DFT results

formula  system  theory  interlayer binding energy of the bilayer [J/m²]
SiSSe  two-dimensional structure, double layer, interlayer rotation 180°, Se at the Si top site  PBE+D3(BJ)  0.340
Sb2SeTe2  two-dimensional structure, bilayer, parallel stacking, Se over Sb  PBE+D3(BJ)  0.377